- YMn4Al8 (space group I4/mmm), (110) surface, ending in half a plane of Mn over 2 Al: r2SCAN specific surface energy 1.77 J m-2
- Fr4BeBi2 (space group R-3m): r2SCAN+rVV10 magnitude of the Bi quadrupole coupling constant 69.7 MHz, Bi NQR frequency ν$_{NQR}$ (highest line) 11.6 MHz
- TaNbRu$_2$ (space group #123): LDA cell volume per atom 15.2 Å3/atom
- Mn$_6$FeZnN$_2$ (space group #123): r2SCAN plasma energy ħω_p 2.17 eV, RMS Fermi velocity 2.40 ×10⁵ m/s, product of resistivity and mean free path 27.7 ×10⁻¹⁶ Ω m², smallest intraband plasma frequency 1.34 eV, maximum plasma frequency 2.49 eV, figure of merit ρλ along the optimal transport axis 22.4 ×10⁻¹⁶ Ω m²
- Ca2MgPd (space group P4/mmm): r2SCAN hyperbolic bandwidth 0.00 eV, average interband ε₂ between 800 and 2500 nm 25
- defect chalcopyrite ZnGa2S4 (space group I-4): r2SCAN B$_0$ 51 GPa
- SrBi$_2$IrO$_6$ (space group #14): r2SCAN ΔE$_{hull}$ 65 meV per atom, energy of cohesion 4.57 eV per atom, density 8.90 g/cc, DFT+SOC formation energy -1.451 eV per atom
- Sr$_2$Pd$_3$ZnSi$_4$ (space group #115): LAK formation energy -0.49 eV per atom
- TiTa6W5 (space group Immm): r2SCAN shear modulus of elasticity 85.3 GPa, Young's modulus 229 GPa, Poisson's ratio ν 0.34, density 16.8 g/cc, bulk modulus B 238 GPa, universal elastic anisotropy index 0.02
- La$_5$Si$_3$ (space group #140): MACE-MPA-0 (a learned potential that was trained on PBE), at its own relaxed structure and not DFT's formation energy -0.62 eV per atom
- YPd$_4$Al$_3$ (space group #166): r2SCAN second-order elastic constant C$_{11}$ 227 GPa, second-order elastic constant C$_{12}$ 97.8 GPa, second-order elastic constant C$_{13}$ 90.1 GPa, second-order elastic constant C$_{33}$ 133 GPa, second-order elastic constant C$_{44}$ 52.8 GPa, second-order elastic constant C$_{14}$ -5.8 GPa
- V$_5$Se$_4$ (space group #12): r2SCAN net spin moment 0.00 μB/atom
- Sr$_3$Ag$_8$ (space group #71): r2SCAN ε$_1$ at 633 nm -9.9, imaginary relative permittivity (2nk) at 633 nm 9.3
- HfZrFe$_4$ (space group #216): r2SCAN net spin moment 1.21 μB/atom
- Cs$_2$TiSnO$_4$ (space group #59): r2SCAN + spin-orbit coupling valence-band spin-splitting energy 0.00 meV, spin-splitting coefficient α$_{VB}$ 0.00 eV Å, conduction-band spin splitting Δ$_c$ 0.00 meV, conduction-band spin-splitting constant α 0.00 eV Å
- Pb3(AsO4)2 (space group R-3m): r2SCAN pressure coefficient of the band gap dE_g/dP 35.5 meV/GPa, calculated V(dE_g/dV) -2.78 eV, calculated direct-gap volume deformation potential a$_V$ -2.83 eV, bulk modulus B 78.2 GPa
- Zr$_4$AlGe (space group #97): r2SCAN color coordinate L* 76, colour parameter a* 1, CIELAB yellow-blue coordinate b* -1, colour coordinate C* (CIELAB) 1
- Ag$_3$Sn (space group #63): r2SCAN N(E$_F$) 0.25 per eV per atom
- Ta$_4$Ru$_5$Ge (space group #123): r2SCAN N(E$_F$) 0.71 per eV per atom
- Sm$_3$Au$_3$Bi$_4$ (space group #220), Zr substituting for Sm: DD-RSH-CAM (remark: 4f levels left out) trap level E$_t$ − E$_v$ (+1/0) 0.60 eV, trap depth E$_c$ − E$_t$ (+1/0) 0.00 eV
- MnFeS$_3$ (space group #11): r2SCAN formation energy -0.65 eV per atom
- Na$_8$Sb$_2$S (space group #12): HSE06 calculated minimum direct energy gap 1.03 eV, calculated electronic band gap E$_g$ with SOC included 0.92 eV, calculated smallest direct gap including spin–orbit coupling (SOC) 0.95 eV
- La$_2$ScAlO$_6$ (space group #148): r2SCAN lattice parameter a 5.577 Å, lattice parameter c 13.45 Å, density 6.128 g/cc, mean distance to the closest neighbouring atom 2.031 Å
- RbSe$_3$S (space group #2): r2SCAN+rVV10 electron density-of-states effective mass 1.5 m_e, electron effective density of states (Nc) at 300 K 4.8e+19 cm⁻³, energy separation to the next conduction band 0.47 eV, m$_h$ 1.1 m_e, hole density-of-states effective mass 1.3 m_e, N$_v$ at 300 K 3.7e+19 cm⁻³